With DFT-PBEsol, we obtain for AlAsBN (R3m) (-3% (112̄0) biaxial strain, out-of-plane dimension fixed) an energy relative to the unstrained structure of 29.51 meV per atom and a mean in-plane stress σ∥ (positive = tensile) of -13.37 GPa.
With DFT-PBEsol, we obtain for chalcopyrite GeSb₂Zn (I4̄2d) (biaxial ε∥ = -1.5%, (001) plane) an energy relative to the unstrained structure of 3.117 meV per atom and a mean in-plane stress σ∥ (positive = tensile) of -1.229 GPa.
Calculations on B3As2Sb (I-4m2) (+2% biaxial strain in the (001) plane) with MS2 yield an energy relative to the unstrained structure of 9.966 meV per atom and a mean in-plane stress σ∥ (positive = tensile) of 5.311 GPa.
With MEAM (force field), we obtain for L12 Cu₃Pt (biaxial ε∥ = -1.2%, (001) plane) an energy relative to the unstrained structure of 1.627 meV per atom and a mean in-plane stress σ∥ (positive = tensile) of -1.753 GPa.